Calculated properties

1. SnRb₂H₅F (space group I4mm, tetragonal): DFT (r2SCAN) median energy of the optical transitions 8.067 eV
2. Ca2MgIn6 (space group P-3m1): DFT (r2SCAN) permittivity at 633 nm (ε1) -13, permittivity at 633 nm (ε2) 25
3. Al₃GaN₄ (space group Pmn2₁, orthorhombic): DFT (r2SCAN) distance to the next valence band 0.03 eV
4. Mo₂AgTl₃O₈ (space group P3̄m1, trigonal): DFT (r2SCAN) electron density of states mass 2.8 m_e, effective density of conduction states at 300 K 1.2e+20 per cm³, distance to the next conduction band 0.12 eV, hole mass 11 m_e, hole density of states mass 12 m_e, effective density of valence states at 300 K 1e+21 per cm³
5. AlB3P2As2 (space group P3m1), +2% biaxial strain in the (0001) plane, other dimensions held: PET-OMat-S (machine-learned potential) energy relative to the unstrained cell 8.412 meV/atom, mean in-plane stress, positive in tension 4.417 GPa
6. TeSeO₄ (space group C222₁, orthorhombic): DFT (r2SCAN) mean electronic relative permittivity 4.931, long-wavelength refractive index (mean over directions) 2.221
7. SnAlSc₂C (space group P4/mmm, tetragonal): DFT (r2SCAN) resistivity times mean free path along worst axis 15.4 ×10⁻¹⁶ Ω m²
8. AgZrSc₂ (space group Imm2, orthorhombic): DFT (r2SCAN) plasma frequency 2.64 eV, rms Fermi velocity 2.97 ×10⁵ m/s, resistivity times mean free path 22.7 ×10⁻¹⁶ Ω m², lowest plasma frequency 1.78 eV, highest plasma frequency 3.33 eV, resistivity times mean free path along best axis 15.2 ×10⁻¹⁶ Ω m²
9. CsKPbO3 (space group Cmcm): r2SCAN shifted to the HSE06 gap calculated onset above band gap 0.20 eV, onset of direct absorption at 10 per μm 3.41 eV, direct absorption at 589 nm 0.00 per μm, efficiency of an ideal solar cell 0.5 μm thick by direct absorption 5.8 %
10. two-layer pseudowollastonite (monocalcium silicate), Dy_Ca, Wyckoff site 8f, x = 0.09, y = 0.24, z = 0.5, optimal growth conditions for forming this defect: r2SCAN with HSE06 band edges formation energy with Fermi level at valence band top (charge +1) -4.20 eV, formation energy with Fermi level at valence band top (charge -1) 7.20 eV
11. HfNiP (space group P-6m2), -1.2% biaxial strain in the (0001) plane: hybrid DFT (HSE06) volume 14.1 Å³ per atom
12. (0 1 0) KCl₂ surface (space group C2/m, monoclinic), 6.5 Å thick film: hybrid DFT (HSE06) mean distance to the nearest neighbour 2.689 Å, distance between the film's outermost nuclei 5.157 Å, shortest distance between two atoms 1.976 Å